DFT results

Calculations on SnPtS2Se2 (Cm, No. 8) with r2SCAN+D3(BJ) yield a volume of the unit cell (12 atoms) of 271.0 Å³ and a volume per atom of 22.58 Å³.

Calculations on CdFeO2 (P4/mmm, No. 123) with LDA yield a volume of the unit cell (4 atoms) of 44.04 Å³.

Calculations on KAcTc2O6 (P4/mmm, No. 123) with r2SCAN+rVV10 yield a volume of the unit cell of 125.9 Å³ and a number of formula units Z of 1.

Calculations on CuSi2O5 (C2/m, No. 12) with r2SCAN+U+rVV10 yield a volume of the unit cell (Z = 4) of 460.8 Å³.